DFT results

C4 Mo3 Ti1 [P3m1] was studied in PET-OMat-S (machine-learned potential), where its unit-cell volume (8 atoms) equals 96.54 Å³.
CdGa2Se4 [P-42m] was studied in PBEsol, where its unit-cell volume (Z = 1) equals 177.0 Å³.
Within r2SCAN, Cu4Si [I4/m] is found to have a unit-cell volume of 115.7 Å³, a number of formula units Z of 2 and a volume per atom of 11.57 Å³.
Within HSE06, Rb4SnPb3Br12 [I4/m] is found to have a unit-cell volume (Z = 2) of 1578 Å³.
Within r2SCANh, Cd3 S1 Se2 [Cc] is found to have a unit-cell volume (24 atoms) of 661.0 Å³.
MnRhAs [P4/nmm] was studied in r2SCAN, where its unit-cell volume (Z = 2) equals 84.18 Å³.
Within PBE+D3(BJ), Mo1 S3 Se3 W2 [Cm] is found to have a unit-cell volume of 335.0 Å³, a number of atoms in the cell of 18 and a volume per atom of 18.61 Å³.
Ga1 Mg2 O6 Sb1 [R3] was studied in r2SCAN+rVV10, where its unit-cell volume (hexagonal axes) equals 308.7 Å³ and its number of formula units Z equals 3.
HfTi2Zn3 [P4/mmm] was studied in PET-OMat-S (machine-learned potential), where its unit-cell volume equals 98.25 Å³ and its number of formula units Z equals 1.
O3 Si1 Sn1 [P2/c] was studied in r2SCAN, where its unit-cell volume equals 892.2 Å³ and its number of formula units Z equals 12.
Within PBEsol, KRhSe2 [C2/m] is found to have a unit-cell volume (8 atoms) of 180.5 Å³.
Ge7 O32 Sr16 W1 [P1] was studied in r2SCANh, where its unit-cell volume (56 atoms) equals 841.7 Å³ and its volume per atom equals 15.03 Å³.
Within PBEsol, Al3 Ga1 H12 [R-3m] is found to have a unit-cell volume (hexagonal axes) of 558.9 Å³ and a number of formula units Z of 3.
As1 Fr1 Li2 [Pmmn] was studied in r2SCAN+D3(BJ)+SOC, where its unit-cell volume equals 214.3 Å³ and its number of formula units Z equals 2.
Al1 Co3 [Fm-3m] was studied in TM, where its unit-cell volume (16 atoms) equals 177.0 Å³.
Within PBE, zinc aluminate spinel [Fd-3m] is found to have a unit-cell volume (Z = 8) of 546.8 Å³ and a volume per atom of 9.764 Å³.
Within WC, aluminum is found to have a unit-cell volume of 65.45 Å³ and a number of atoms in the cell of 4.
Ge1 Li2 Se3 [Cc] was studied in r2SCAN, where its unit-cell volume equals 570.4 Å³ and its number of atoms in the cell equals 24.
Pb1 S1 Sn1 Te1 [P2_1/m] was studied in HSE06, where its unit-cell volume (8 atoms) equals 237.6 Å³.
CdCuO2 [P4/mmm] was studied in vdW-DF-C09, where its unit-cell volume equals 45.67 Å³ and its number of atoms in the cell equals 4.
Hf1 Rb2 S6 Sc2 [C2/m] was studied in r2SCAN+rVV10, where its unit-cell volume equals 561.4 Å³, its number of formula units Z equals 2 and its volume per atom equals 25.52 Å³.
GdSb [Fm-3m] was studied in r2SCAN, where its unit-cell volume equals 246.2 Å³ and its number of formula units Z equals 4.
Within r2SCAN, Cr3 Fe1 Te6 Ti1 [R3] is found to have a unit-cell volume (hexagonal axes, Z = 3) of 795.0 Å³.
arsenic selenide [P-3m1] was studied in r2SCAN+D3(BJ), where its unit-cell volume equals 116.1 Å³ and its number of atoms in the cell equals 5.